First-principles data

Within DFT-LDA, GaCl (Cmcm) (+1.6% uniaxial strain along [001]) (remark: doubtful: it relaxed to a cell whose proportions differ from the given one's by over 8%) is found to have a lowest zone-center optical phonon frequency (negative if imaginary) of 52.14 cm⁻¹.

cubic CrIr3(311) (Pm-3m, No. 221) (film 4.6 angstroms in thickness) was studied in DFT (PBEsol), where its density of states within about 0.2 eV of the Fermi energy equals 1.143 states/eV per atom, its spin polarization near the Fermi level equals 11.12 % and its largest atomic spin magnetic moment equals 1.438 Bohr magnetons.

Within r2SCAN meta-GGA, cubic LaCo13 (Fm-3c, No. 226) is found to have a La-site Vzz of 0.00 ×10²¹ V/m².

Within DFT (PBEsol), monoclinic Mg2HgZnTe4 (Pm, No. 6) is found to have an atomic volume of 32.2 Å3/atom.

F vacancy in Ba2InO3F (P4/nmm) was studied in r2SCAN with HSE06 band edges (remark: further charges may be stable), where its no-phonon line energy for hole trapping by the defect in charge state 0 equals 2.66 eV, its mean phonon energy ħω for hole capture at q = 0 equals 39 meV and its PL band maximum ħω_max for radiative capture of a VBM hole in charge state 0 equals 1.73 eV.

Within r2SCAN meta-GGA, Sr4Ru3O10 (Cmce) is found to have a calculated density of 6.20 g/cm^3.

A two-dimensional crystal of monoclinic TaMo2S6 (Cm, No. 8) (2-layer slab) was studied in DFT (PBEsol), where its work function Φ equals 5.90 eV.

Within r2SCAN meta-GGA, monoclinic Ba3Sr5Sn16 (Pm, No. 6) is found to have a transverse wave speed cT in a polycrystalline solid of 1.530 km s⁻¹ and an elastic Debye temperature θD of 154.6 K.

tetragonal CuMg30CrO32 (P4/mmm, No. 123) was studied in r2SCAN+U, where its magnetization equals 0.059 T.

Within r2SCAN shifted to the HSE06 gap, CsV3O8 (P21/m) is found to have a refractive index at 589 nm at 10° to the c axis of 2.08, an index of refraction along b at a wavelength of 589 nm of 2.25 and a refractive index at 589 nm in a direction 16° from the a axis of 2.27.

Within r2SCAN meta-GGA, tetragonal Ba3Sn2O7 (I4/mmm, No. 139) is found to have an average Ba vibrational frequency ωav of 109 cm⁻¹, an average Sn vibrational frequency ωav of 217 cm⁻¹ and an average O vibrational frequency ωav of 364 cm⁻¹.

tetragonal Ni5GeSe2 (I4/mmm, No. 139) was studied in r2SCAN meta-GGA, where its Néel transition temperature equals 96 K and its spin-wave bandwidth equals 358 meV.

Within HSE06 + spin-orbit coupling, electrons in La2TiO5 (Pnma) is found to have a thermopower S with 1e+18 carriers/cm³ at 900 K of -774 uV/K, a thermopower S with 1e+19 carriers/cm³ at 900 K of -576 uV/K, a thermopower S with 1e+20 carriers/cm³ at 900 K of -378 uV/K and a thermopower S with 1e+21 carriers/cm³ at 900 K of -189 uV/K.

Within HSE06 hybrid DFT, orthorhombic LaInSe3 (Pnma, No. 62) (in the LaLuSe3 lattice) is found to have a calculated VBM–CBM gap of 1.63 eV.

rhombohedral MnPtTe (R3m, No. 160) (-0.5% axial strain in the [1-100] direction) was studied in r2SCAN meta-GGA, where its lattice parameter c equals 10.96 Å, its calculated density equals 9.975 g/cm^3, its mean NN distance equals 2.722 Å, its shortest center-to-vertex distance in the Pt coordination polyhedron equals 2.720 Å and its largest Pt–ligand distance in the first coordination shell equals 2.746 Å.

Within r2SCAN meta-GGA, cubic IrCd2 (Fm-3m, No. 225) is found to have a ΔHf of 0.26 eV per atom.